First-principles data

formula & method & result \\
\hline
P63/mmc Pr(0001) on P3221 CaIr2P2(0001) & r2SCAN+rVV10 & smallest cross-interface atomic separation 2.76 Å; interface dipole potential step ΔV -0.953 eV \\
tetragonal TiGa$_3$(112)/4H SiC(11-20) interface & r2SCAN+rVV10 & smallest cross-interface atomic separation 2.07 Å; interface dipole potential step ΔV -0.85 eV \\
orthorhombic Sr$_2$In$_2$O$_5$(100)/orthorhombic PbZrO$_3$(001) interface & r2SCAN+rVV10 & smallest cross-interface atomic separation 1.95 Å \\
cubic Cu$_3$NbS$_4$(100)/cubic NaCl(100) interface & r2SCAN+rVV10 & smallest cross-interface atomic separation 2.40 Å \\
Cmce CoGe2(110) on Pnma Mg2SiO4(101) & r2SCAN+rVV10 & smallest cross-interface atomic separation 1.90 Å; interface dipole potential step ΔV 1.44 eV \\
Pm-3m CoGa(110) on P-4m2 CdZnTe2(100) [zincblende (110)] & r2SCAN+rVV10 & smallest cross-interface atomic separation 2.36 Å; interface dipole potential step ΔV 0.440 eV \\
cubic BaSnO$_3$(100)/chalcopyrite MgGeP$_2$(001) interface & r2SCAN+rVV10 & smallest cross-interface atomic separation 1.69 Å \\
hcp Tl(10-10)/tetragonal Sr$_3$Ti$_2$O$_7$(001) interface & r2SCAN+rVV10 & smallest cross-interface atomic separation 2.61 Å; interface dipole potential step ΔV 1.55 eV \\